First-principles data

Task: estimate the r²SCAN+U shifted to the HSE06 gap result for LiAgNiF₄ [Imma].
Answer: direct optical absorption onset E_onset at 1 μm⁻¹ 4.82 eV, calculated absorption threshold measured from the band-gap energy 0.74 eV, direct optical absorption onset E_onset at 10 μm⁻¹ 5.83 eV, direct absorption coefficient at 589 nm 0.00 per μm and ideal solar cell efficiency for a 0.5 μm thick absorber with direct absorption only 0.0 %